| Crystal | Space group | Case | expt. | Functional | Remark | Result |
|---|---|---|---|---|---|---|
| tetragonal F8PbSnSr2 | P4mm, No. 99 | - | - | PBE+D3(BJ) | - | direction-averaged hole mass mh (harmonic mean) 2.243 m₀ |
| cubic CuRe3Ta4 | Im-3m, No. 229 | - | - | GGA-PBE | - | average volume per atom 16.2 A^3/atom |
| hexagonal B4HfMn | P6/mmm, No. 191 | - | - | r²SCAN | - | average volume per atom 8.9 A^3/atom |
| triclinic BiPS3Se | P-1, No. 2 | - | - | DD-r2SCANH with spin-orbit coupling | - | Eg^dir − Eg (DD-r2SCANH) 0.05 eV |
| orthorhombic GaPd2 | Pnma, No. 62 | wavelength: 633, thickness: 10 | - | r²SCAN | - | lowest of the three principal plasma energies 3.62 eV; ratio of the second-largest to the largest principal plasma energy 0.88; optical reflectance for 633 nm light 63 %; quasi-static Q_LSPR (−ε1/ε2) at 633 nm 0.41; lightness L* 82; colour coordinate a* 0.00 |
| scheelite-type O4PbW | - | - | highest zone-centre phonon 905 cm⁻¹ (scheelite, Ag W-O stretch, Raman) | r²SCAN | without LO-TO splitting | ω_max(Γ) 918 cm⁻¹ |
| monoclinic Li2O17Ti8 | C2/m, No. 12 | - | - | HSE | - | calculated band-gap energy 4.65 eV |
| Zn2PBr | R3m | sheet, 1 layer | - | PBE+D3(BJ) | - | cleavage energy 0.30 J m-2 |
| γ-TiAl | P4/mmm | at 10 GPa | - | EAM (force field) | - | lowest Γ-point phonon frequency excluding acoustic modes (imaginary reported as negative) 213.7 cm⁻¹ |
| orthorhombic ordered Sc0.6In0.4N | Immm, No. 71 | - | - | PET-MAD-S 1.6 (machine-learned potential) | - | lowest Γ-point phonon frequency excluding acoustic modes (imaginary reported as negative) 118.4 cm⁻¹ |
| rhombohedral BiGeSbTe4 | R3m, No. 160 | nanosheet, 2 layers thick | - | LDA | doubtful: it includes the strain energy of another functional's geometry | cleavage energy 0.32 J m-2 |
| Ag3PO4 | Cm | - | Ag3PO4 (cubic, P-43n): density 6.37 g/cm³ (298 K) | r²SCAN | - | crystal density 6.19 g/cm3; cohesive energy of the solid 4.13 eV per atom |
| rhombohedral ClN15O49Zn8 | R3, No. 146 | - | - | r2SCAN+rVV10 | - | elastic modulus 27 GPa |
| zinc-blende Sn0.5Ge0.5(1 1 0) surface | - | 6.6 Å slab, dangling bonds saturated with H | - | LDA | doubtful: it includes the strain energy of another functional's geometry | γ (relative to bulk and molecular H2) 0.281 J m-2 |
| monoclinic Fe3Na5O10Ru2 | C2/m, No. 12 | - | - | r²SCAN | - | average volume per atom 10.6 A^3/atom |
| zinc-blende AlP | - | -2% uniaxial deformation along [001] | unstrained AlP (F-43m): smallest direct gap 3.62 eV | HSE06@PBE | - | calculated Eg (direct) 4.113 eV |